Simulation summary

Crystal & Space group & System & Functional & Remark & Result \\
\hline
GaBP2 & R3m & +3% biaxial strain in the (0001) plane & PBE+D3(BJ) & - & volume per atom 16 Å³/atom \\
GaCu2 & I4/mmm & - & DFT-PBE & - & average DOS within approximately ±0.2 eV of the Fermi level 0.268 states/eV per atom; mean Fermi velocity ⟨v$_{F}$⟩ 10.53 10⁵ m/s \\
Zn$_{2}$Pt$_{5}$Ca & I4/mmm & - & DFT-r2SCAN & - & heat of formation -0.6 eV per atom \\
gold oxychloride (AuOCl) & P2$_{1}$/c & - & derived from perturbation theory for the dielectric response (r2SCAN) & - & in-plane birefringence Δn 0.321 \\
InSc$_{3}$Ga$_{2}$N$_{6}$ & Cm & - & PET-OMAD-S (machine-learned potential) & - & volume per atom 11 Å³/atom \\
TaSrBa$_{2}$O$_{6}$ & I4/m & - & DFT-r2SCAN & - & largest site-resolved magnetic moment 0.20 μ_B; volume magnetization μ$_{0M}$ 0.07 T; E(lowest non-FM order) − E(FM) 7 meV per magnetic atom \\
AgSn3 & I4/mmm & - & DFT-PBEsol & - & average DOS within approximately ±0.2 eV of the Fermi level 0.457 states/eV per atom; mean Fermi velocity ⟨v$_{F}$⟩ 10.22 10⁵ m/s; direction-averaged ω$_{p}$ 7.908 eV; ab-plane unscreened plasma frequency 7.953 eV; c-axis unscreened plasma energy 7.817 eV; directionally averaged resistivity–mean free path product 9.427 10⁻¹⁶ Ω m² \\
RuMn$_{2}$Mg & F$\bar{4}$3m & - & DFT-r2SCAN & - & density ρ 6.59 g/cm^3; cohesive energy E$_{c}$ 3.66 eV per atom; density of states at the Fermi level 0.35 per eV per atom \\
Ga$_{2}$ZnCa$_{2}$ & Cmcm & - & r2SCAN+rVV10 & - & heat of formation -0.5 eV per atom \\
Ba5SnBr6 & C2/m & - & r2SCAN+rVV10 & - & density ρ 3.92 g/cm^3; decomposition energy (negative if stable) 94 meV/atom; cohesive energy E$_{c}$ 3.98 eV per atom \\
Sn$_{2}$Hg$_{3}$Dy$_{3}$ & Cmcm & - & a learned potential, at 300 K with vibrations, on a structure that the potential relaxed and DFT didn't & - & mean atomic volume at T = 300 K from a machine-learned force field with lattice vibrations 24.78 Å³/atom \\
barium hafnium sulfide (BaHfS$_{3}$) & P6$_{3}$/mmc & - & rev-vdW-DF2 & doubtful: the gap is so narrow that the bands may be crossed or inverted & theoretical direct band gap 0.138 eV \\